Computed values

InMoHf2 in P4/mmm; r2SCAN; DOS near E_F (about ±0.2 eV) 0.509 states/eV per atom; ⟨v_F⟩ 4.447 10⁵ m/s; direction-averaged Drude plasma frequency 3.980 eV; unscreened plasma energy in the basal plane 4.119 eV; ω_p ∥ c 3.686 eV; directionally averaged resistivity–mean free path product 16.34 10⁻¹⁶ Ω m²